## Be4C5Hf3 (R-3m, No. 166)
r2SCAN meta-GGA results
cell volume (hexagonal axes): 699.8 Å³
number of formula units Z: 6
volume per atom: 9.720 Å³

## C5H6F6O2 (P1, No. 1)
r2SCAN+rVV10 results
cell volume (Z = 2): 346.9 Å³

## Ga2InSeTe2 (Cm, No. 8)
rVV10 results
cell volume (24 atoms): 757.5 Å³

## ClCoO3Sr2 (Pmmn, No. 59)
r2SCAN meta-GGA results
cell volume: 218.0 Å³
number of atoms in the cell: 14
volume per atom: 15.57 Å³

## Cr2Na2S6U (C2/m, No. 12)
r2SCAN meta-GGA results
cell volume (Z = 2): 465.7 Å³
volume per atom: 21.17 Å³

## CdHgSe3Zn (P3m1, No. 156)
r2SCAN meta-GGA results
cell volume: 161.6 Å³
number of formula units Z: 1

## Ca2InNbO6 (P21/c)
r2SCAN+D3 results
cell volume: 247.4 Å³
number of formula units Z: 2

## Na2S3Sn (C2/m, No. 12)
r2SCAN+rVV10 results
cell volume: 498.7 Å³
number of formula units Z: 4

## CdPb2Sb4Zn (I-4, No. 82)
DFT-LDA results
cell volume: 521.9 Å³
number of formula units Z: 2
volume per atom: 32.62 Å³

## CoNiPtSi3 (R3m, No. 160)
PET-OMat-S (machine-learned potential) results
cell volume (hexagonal axes): 250.0 Å³
number of atoms in the cell: 18

## BrClO4Pb2Sb2 (Amm2, No. 38)
DFT (PBEsol) results
cell volume: 378.8 Å³
number of formula units Z: 2

## GeO6SrTe (P-31c, No. 163)
r2SCAN meta-GGA results
cell volume: 243.2 Å³
number of atoms in the cell: 18

## CdIr2Sn2 (P-3m1, No. 164)
HSE06 hybrid DFT results
cell volume: 96.23 Å³
number of atoms in the cell: 5
volume per atom: 19.25 Å³

## Mo2N2SiTi (P4mm, No. 99)
PET-OMat-S (machine-learned potential) results
cell volume (6 atoms): 73.18 Å³

## willemite-II trisilicon tetranitride (I-43d, No. 220)
DFT (PBEsol) results
cell volume: 269.1 Å³
number of atoms in the cell: 28

## Au2BaO4Pb (C2/m, No. 12)
MACE-MPA-0 (machine-learned potential) results
cell volume: 321.7 Å³
number of formula units Z: 2

## B5P2NSb2 (R3m)
PET-OMat-S (machine-learned potential) results
cell volume (hexagonal axes): 399.3 Å³
number of formula units Z: 3

## WTiCN (P2/m)
DFT (PBEsol) results
cell volume: 78.07 Å³
number of formula units Z: 2
volume per atom: 9.758 Å³

## MnS6Tl2 (R-3, No. 148)
r2SCAN meta-GGA results
cell volume (hexagonal axes): 600.2 Å³
number of formula units Z: 3

## As3BiTe6 (R-3m, No. 166)
r2SCAN+rVV10 results
cell volume (hexagonal axes): 1783 Å³
number of formula units Z: 6

## CuKN2V (P-4m2, No. 115)
SevenNet-0 (machine-learned potential) results
cell volume: 76.24 Å³
number of atoms in the cell: 5
volume per atom: 15.25 Å³

## Au2(Se6)(AsF6)2 (P-1)
r2SCAN+rVV10 results
cell volume (Z = 1): 371.1 Å³

## Pt3Ta2 (I4/mmm, No. 139)
AM05 results
cell volume (Z = 2): 156.4 Å³
volume per atom: 15.64 Å³

## KScTe4Zn2 (C2/m, No. 12)
r2SCAN meta-GGA results
cell volume: 515.2 Å³
number of atoms in the cell: 16

## Mo3Ta4 (P6/mmm, No. 191)
SevenNet-l3i5 (machine-learned potential) results
cell volume: 123.6 Å³
number of formula units Z: 1

## Cr3Pd (Pm-3n, No. 223)
PET-OMat-S (machine-learned potential) results
cell volume (Z = 2): 106.6 Å³

## MoV (Pmmn, No. 59)
DFT (PBEsol) results
cell volume (8 atoms): 112.8 Å³

## CGeSi3Sn5 (Cm, No. 8)
DFT (PBEsol) results
cell volume (Z = 2): 492.4 Å³

## lead chloroiodide (P4/nmm, No. 129)
r2SCAN+rVV10 results
cell volume (6 atoms): 182.1 Å³

## Zn2NbAsO7 (C2/m)
SevenNet-l3i5 (machine-learned potential) results
cell volume (Z = 4): 588.0 Å³
volume per atom: 13.36 Å³

## O6RuSr2Zr (P4/mmm, No. 123)
MACE-MPA-0 (machine-learned potential) results
cell volume: 137.2 Å³
number of formula units Z: 1

## Ca3Ni6Sn5 (Immm)
r2SCAN meta-GGA results
cell volume (Z = 2): 522.8 Å³